Calculated properties

When SiTeSe in C2/m is calculated with r2SCAN+rVV10, the magnetic moment is 0.00 μB per formula unit.
When tetragonal Fe3Co2Pd in P4/mmm, No. 123 is calculated with DFT-PBE (remark: another spin order may be lower), the magnetic moment is 12.14 μB per formula unit.
We ran DFT-r2SCAN on PtTh2N2 in P-3m1 and found that its magnetic moment is 0.00 μB per formula unit.
We ran DFT-r2SCAN on Hf3Cu4Si2 in P-62m and found that its magnetic moment is 0.00 μB per formula unit.
We ran DFT-r2SCAN on orthorhombic Ag3SnF8 in C222, No. 21 and found that its magnetic moment is 1.00 μB per formula unit.
We ran optPBE-vdW on cubic Fr2MoAgCl6 in Fm-3m, No. 225 (remark: other calculations of this phase find no net moment) and found that its magnetic moment is 3.0 μB per formula unit.
We ran DFT-PBE on tetragonal Fe5Cu3 in I4/mmm, No. 139 (remark: another spin order may be lower) and found that its magnetic moment is 12.81 μB per formula unit.
We ran DFT-r2SCAN on Ag2BiCu4O8 in Cmmm and found that its magnetic moment is 0.00 μB per formula unit.
We ran DFT-PBE on Ti2VTe in P42/mmc and found that its magnetic moment is 0.00 μB per formula unit.
When CuNpO4 in P21/c is calculated with r2SCAN+U, the magnetic moment is 0.00 μB per formula unit.
When LaNiO2(O2) in P-1 is calculated with r2SCAN+U, the magnetic moment is 0.00 μB per formula unit.
When monoclinic WBO3 in C2/c, No. 15 is calculated with DFT-r2SCAN, the magnetic moment is 0.00 μB per formula unit.
We ran r2SCAN0 on orthorhombic Ca23Hf4SnO32 in Amm2, No. 38 and found that its magnetic moment is 0.00 μB per formula unit.
When orthorhombic HfTiAu6 in Pmm2, No. 25 is calculated with DFT-r2SCAN, the magnetic moment is 0.39 μB per formula unit.
We ran r2SCAN+rVV10 on tetragonal Mn2ReO6 in P42/mnm, No. 136 (remark: the magnetic order is undecided) and found that its magnetic moment is 9.0 μB per formula unit.
When cubic lead chloride in Fm-3m, No. 225 is calculated with DFT-r2SCAN, the magnetic moment is 0.00 μB per formula unit.
We ran HSEsol on MgCdS2 in I-42d and found that its magnetic moment is 0.00 μB per formula unit.
When rhombohedral Fe5Co2 in R-3m, No. 166 is calculated with DFT-r2SCAN, the magnetic moment is 17.28 μB per formula unit.
When trigonal MgCdTeS in P3m1, No. 156 is calculated with r2SCAN+rVV10, the magnetic moment is 0.00 μB per formula unit.
We ran DFT-r2SCAN on PdZr15O32 in P1 and found that its magnetic moment is 0.00 μB per formula unit.
When tetragonal CaP2N4 in I-4, No. 82 is calculated with DFT-r2SCAN, the magnetic moment is 0.00 μB per formula unit.
When NaGe3P3 in Pmc21 is calculated with r2SCAN+rVV10, the magnetic moment is 0.00 μB per formula unit.
We ran DFT-r2SCAN on triclinic MgSb4O8 in P-1, No. 2 and found that its magnetic moment is 0.00 μB per formula unit.
We ran DFT-r2SCAN on FeNiRhIr in Pmm2 and found that its magnetic moment is 0.00 μB per formula unit.